Simulation summary

| crystal | symmetry | system | theory | remark | result |
|---|---|---|---|---|---|
| (110) ordered Mg0.5Zn0.5Se surface | I-42d | MgZnSe2 termination above MgZnSe2, from the bulk band edges | HSE06 | - | surface electron affinity 3.52 eV |
| (100) Ca2Sn2S5 surface | Cmc21 | Ca2Sn2S5 termination above Ca2Sn2S5, from the bulk band edges | HSE06 | - | surface electron affinity 3.78 eV |
| (10-1) Ba2Cu2HfSe5 surface | C2/m | Cu termination above Se, from the bulk band edges | HSE06 | - | surface electron affinity 4.29 eV |
| Zn2Si2AsP3 | C2 | (100) surface, ending in half a plane of AsP over ZnSi, from the bulk band edges | r2SCAN | - | surface electron affinity 4.24 eV |
| Rb2CdF4 | I4/mmm | (001) surface, 20.7 Å film | HSE06 | - | surface electron affinity 1.19 eV |
| HfZr2S3Se3 | R3 | 2D slab, number of layers: 2 | LDA | doubtful | surface electron affinity 5.57 eV |
| (010) BaBe(PO4)F surface | Cc | O termination above O, from the bulk band edges | HSE06 | - | surface electron affinity 0.37 eV |
| As2Se3 | C2/m | (001) surface, ending in As over Se, from the bulk band edges | HSE06 | - | surface electron affinity 3.98 eV |
| Ba2Cu2O5 | Pna21 | (110) surface, ending in O (out of BaO) over Cu, Ba, half a plane of O, Ba (out of BaO) and BaO, from the bulk band edges | HSE06 | - | surface electron affinity 2.21 eV |
| (001) Be2Sn2As3P surface | C2 | half a plane of P termination above Be, from the bulk band edges | HSE06 | - | surface electron affinity 3.70 eV |
| (100) In2GaAl2As5 surface | C2 | 18.5 Å thick layer | optB88-vdW | - | surface electron affinity 3.61 eV |
| (101) Bi2Cu2O2TeSe surface | P4mm | Te termination above O, from the bulk band edges | r2SCAN | - | surface electron affinity 4.65 eV |
| (110) CaSeO4 surface | Cmce | O termination above O and CaSe, from the bulk band edges | r2SCAN | - | surface electron affinity 3.70 eV |
| (110) LiLa4CuO8 surface | Cmmm | half a plane of Li termination above La, from the bulk band edges | HSE06 | - | surface electron affinity 1.70 eV |
| W2SnS4Se2 | - | sheet | LDA | doubtful | electron affinity 5.42 eV |
| (101) HgBeS2 surface | I-42d | half a plane of S termination above Hg, from the bulk band edges | HSE06 | - | surface electron affinity 4.43 eV |